Simulation summary

compound, space group, system, functional, remark, result
ZrTi2AuN, P4/mmm, -, DFT-r2SCAN, -, Fermi-level DOS projected onto Zr 4d orbitals (per eV per Zr atom) 0.48; Fermi-level DOS projected onto Ti 3d orbitals (per eV per Ti atom) 0.78; Fermi-level DOS projected onto Au 5d orbitals (per eV per Au atom) 0.12; Fermi-level DOS projected onto N 2p orbitals (per eV per N atom) 0.033
Cu3P8S6Cl3, Pnma, -, DFT-r2SCAN, -, b-axis hole effective mass 0.97 m_0; hole effective mass along the c axis 2.1 m_0; mh* along a 2.3 m_0
EuAl2Br8, P2/c, -, r²SCAN+rVV10, -, magnetic moment per atom 0.64 μ_B/atom
Ca2Ni2In, Immm, -, DFT-r2SCAN, -, CIE 1976 lightness 79; a* 5; CIE b* 1; chroma in the CIE L*a*b* colour space 5
MoPt2Cu, P4/mmm, "(110) facet, d_slab = 7.8 Å", DFT (LDA), -, electron work function 5.27 eV
BiFeO4, Cmmm, -, r²SCAN+U, -, bandgap pressure coefficient αP 24.3 meV/GPa; calculated ∂Eg/∂(ln V) -4.21 eV; calculated dE_g^dir/d ln V -4.21 eV; logarithmic volume derivative of the magnetic moment 0.01; K 173 GPa
NdCu9Sn4, I4/mcm, -, DFT-r2SCAN, -, Vzz(Sn) 11.2 ×10²¹ V/m²; quadrupole asymmetry parameter for tin 0.47
Mg2ZnCu3, R-3m, -, SevenNet-0 (machine-learned potential), -, modulus of rigidity (Hill average) 27.62 GPa; Hill-averaged Young's modulus 74.90 GPa; elastic stiffness coefficient c11 126.2 GPa; elastic stiffness coefficient c12 66.65 GPa; elastic stiffness coefficient c13 64.33 GPa; elastic stiffness coefficient c33 137.8 GPa
BiSnSbO6, P312, "Sn_Bi, growth conditions most conducive to defect formation", r²SCAN with HSE06 band edges, further charges may be stable, formation energy at the VBM for charge state 0 1.91 eV; formation energy at the VBM for charge state -1 3.89 eV
Ti2VIr, P4/mmm, -, DFT-r2SCAN, -, "real part of the dielectric constant at a wavelength of 633 nm 0.60; optical dielectric constant (imaginary part, 633 nm) 24"
Ti5NbCo6, Immm, -, DFT-r2SCAN, -, (ρλ)_max (worst transport axis) 15.4 ×10⁻¹⁶ Ω m²; transport spin polarization 15 %
Ca4Pd2AgAu, R-3m, -, DFT-r2SCAN, -, interband ε2 at 0.5 eV 13; interband ε2 at 0.75 eV 13; interband ε2 at 1 eV 18; interband ε2 at 1.25 eV 22; interband ε2 at 1.5 eV 25; interband ε2 at 2 eV 7.9